Computed values

Y4GeBiSe2 [Imma], -1% biaxial strain in the (001) plane by PET-MAD-S 1.6 (machine-learned potential) => energy relative to the unstrained cell 2.669 meV/atom, mean in-plane stress, positive in tension -1.688 GPa
La2Zn3P4 [P63/mmc, hexagonal] by r2SCAN+rVV10 => formation energy -0.87 eV per atom
DyMn2Si2 [I4/mmm, tetragonal], (103) face by r2SCAN => adsorption energy of whole NH3 in r2SCAN -0.97 eV
K3Ni2Cl7 [I4/mmm, tetragonal] by HSE06 => sizes of the largest moments within atomic spheres (Ni) 1.66 μB
La3YSc2Se3S3 [Cm, monoclinic] by r2SCAN => density of states within about 0.4 eV of the Fermi level 0.474 states/eV per atom
ordered Zn0.5Hg0.5TiO3 [R3, rhombohedral] by BLYP => hole mass (harmonic mean over directions) 1.637 m_e, shear modulus (Hill average) 30.72 GPa, Young's modulus (Hill average) 85.20 GPa, highest zone-centre vibration of the computed cell 660.3 cm⁻¹, Poisson's ratio (Hill average) 0.387, longitudinal speed of sound in a polycrystal 5.141 km/s
Ni solute in Ru by r2SCAN => slope of the stacking-fault energy -22.198 mJ/m² per at.%, stacking-fault energy of the pure metal 702.062 mJ/m², volume added per dissolved atom -2.390 Å³
CrB-type NiB by r2SCAN => mean phonon frequency (Ni) 214 cm-1, mean phonon frequency (B) 558 cm-1
Bi6ZrO12 [R-3, rhombohedral] by r2SCAN+rVV10 => density 8.90 g/cm³, energy above competing phases 89 meV/atom, cohesive energy 4.48 eV/atom, states at Fermi level 0.37 per eV per atom
Fe(SeO4)F [C2/c, monoclinic], at 300 K by r2SCAN+U => median free path (heat carriers) 11 nm, median speed (heat carriers) 2.8 km/s, median lifetime (heat carriers) 4.3 ps
CaGe(PO4)2 [C2/c] by GW (G0W0 from r2SCAN) => calculated band gap 7.94 eV
Cu2MgSiS4 [I-42m, tetragonal], n-type carriers by HSE06 + SOC => highest power factor over relaxation time (300 K) 14 ×10¹⁰ W/(m K² s), highest power factor over relaxation time (600 K) 43 ×10¹⁰ W/(m K² s), highest power factor over relaxation time (900 K) 73 ×10¹⁰ W/(m K² s)